1. La2Pt4ZnGa3 (P-4m2), neutral Pt-on-La antisite, 30-atom cell: r²SCAN density of states N(E) averaged over approximately E_F ± 0.4 eV 0.541 states/eV per atom